r2SCAN+rVV10 gives bilayer MoZnTeO6 a work of adhesion of 0.526 J/m², an interfacial shear stiffness of 44.8 GPa/nm and an interlayer gap measured between outermost atom centers of 1.28 angstrom.
r2SCAN+rVV10 gives oP₁₀-CrB₄(101)/orthorhombic barium iodide (100) (remark: this method failed a lab check: work of separation) an interfacial work of separation of 0.53 J/m².
r2SCAN+rVV10 predicts that R-3m PdCoO2(0001) on I4/mmm WSi2(101), fit 2 has an interfacial work of separation of 5.10 J/m², a minimum distance across the interface d_min of 2.15 angstrom and a CPD of -0.610 eV.
r2SCAN+rVV10 gives Pbcm TlF(100) on P63mc GaN(11-20) an interfacial work of separation of 0.50 J/m², a minimum distance across the interface d_min of 3.01 angstrom and an interface dipole barrier of -1.11 eV.
r2SCAN+rVV10 gives tetragonal actinium oxybromide (001)/monoclinic gallium oxide (100) an interfacial work of separation of 0.292 J/m², a minimum distance across the interface d_min of 3.00 angstrom and an interface dipole barrier of -0.331 eV.
r2SCAN+rVV10 predicts that monoclinic zinc tungstate (010)/tetragonal tin dioxide (100) has an interfacial work of separation of 0.609 J/m², a minimum distance across the interface d_min of 1.97 angstrom and an interface dipole barrier of -0.976 eV.
r2SCAN+rVV10 gives cubic TiRu(110)/monoclinic SrBi₂O₄(100), lattice match 2 (remark: this method failed a lab check: work of separation) an interfacial work of separation of 1.94 J/m².
r2SCAN+rVV10 predicts that β′-TaRu(101)/orthorhombic SrSn(111), lattice match 3 has an interfacial work of separation of 2.05 J/m², a minimum distance across the interface d_min of 2.78 angstrom and a CPD of 1.17 eV.
r2SCAN+rVV10 gives hexagonal ruthenium(101̄0)/orthorhombic ruthenium diphosphide (101) (remark: this method failed a lab check: work of separation) an interfacial work of separation of 4.31 J/m².
r2SCAN+rVV10 gives tetragonal BaCu₂O₂(001)/grossite calcium dialuminate (100) an interfacial work of separation of 1.57 J/m², a minimum distance across the interface d_min of 1.84 angstrom and an interface dipole barrier of -0.81 eV.
r2SCAN+rVV10 gives cubic Laves phase PrPt₂(100)/orthorhombic YGe(001) an interfacial work of separation of 2.52 J/m², a minimum distance across the interface d_min of 2.45 angstrom and a CPD of 0.99 eV.
r2SCAN+rVV10 predicts that R-3 CrBr3(0001) on P63/mmc WS2(0001) has an interfacial work of separation of 0.26 J/m², a minimum distance across the interface d_min of 3.54 angstrom and an interface dipole barrier of -0.03 eV.
r2SCAN+rVV10 predicts that orthorhombic Gd₃NbO₇(100)/pyrochlore lanthanum zirconate (110) has an interfacial work of separation of 1.88 J/m², a minimum distance across the interface d_min of 2.14 angstrom and an interface dipole barrier of -0.915 eV.
r2SCAN+rVV10 predicts that tetragonal NbPd₃(112)/orthorhombic Cu₃Sn(100) has an interfacial work of separation of 3.46 J/m², a minimum distance across the interface d_min of 2.66 angstrom and a CPD of 0.21 eV.
r2SCAN+rVV10 gives cubic titanium nitride (100)/zinc-blende aluminum antimonide (100), lattice match 2 (remark: this method failed a lab check: work of separation) an interfacial work of separation of 1.32 J/m².
r2SCAN+rVV10 predicts that hexagonal boron nitride (0001)/rhombohedral RbHoO₂(0001) has an interfacial work of separation of 0.199 J/m², a minimum distance across the interface d_min of 3.60 angstrom and an interface dipole barrier of 0.329 eV.
r2SCAN+rVV10 predicts that C2/c GdNbO4(110) on P-3m1 Nd2O2Se(01-11) has an interfacial work of separation of 0.90 J/m², a minimum distance across the interface d_min of 2.26 angstrom and an interface dipole barrier of -1.11 eV.
r2SCAN+rVV10 predicts that monoclinic Y₂MoO₆(100)/orthorhombic palladium disulfide (001) has an interfacial work of separation of 0.420 J/m², a minimum distance across the interface d_min of 2.83 angstrom and an interface dipole barrier of 0.238 eV.
r2SCAN+rVV10 gives Pd(001) on CaTiO3(100) (orthorhombic perovskite structure) (remark: this method failed a lab check: a work of adhesion's change between two substrates) an interfacial work of separation of 1.20 J/m², a min(W_sep, 2γ_metal) of 1.20 J/m² and a contact angle θ of 115 °.
r2SCAN+rVV10 gives cubic lead selenide (100)/tetragonal tin dioxide (100) an interfacial work of separation of 0.43 J/m², a minimum distance across the interface d_min of 2.67 angstrom and an interface dipole barrier of -1.02 eV.
r2SCAN+rVV10 predicts that cubic magnesium sulfide (100)/rhombohedral thallium bismuth sulfide (101̄1), lattice match 2 has an interfacial work of separation of 0.332 J/m², a minimum distance across the interface d_min of 2.69 angstrom and an interface dipole barrier of 0.536 eV.
r2SCAN+rVV10 gives I4/mmm Pt2Si(112) on P-421c Pd4Se(100) an interfacial work of separation of 3.48 J/m² and a minimum distance across the interface d_min of 2.27 angstrom.
r2SCAN+rVV10 gives hexagonal nickel antimonide (101̄1)/cubic zinc sulfide (110) (remark: this method failed a lab check: work of separation) an interfacial work of separation of 0.894 J/m².
r2SCAN+rVV10 predicts that P-62m Pd2Si(11-21) on Pm-3m SrMg(100) has an interfacial work of separation of 2.26 J/m², a minimum distance across the interface d_min of 2.56 angstrom and a CPD of 1.69 eV.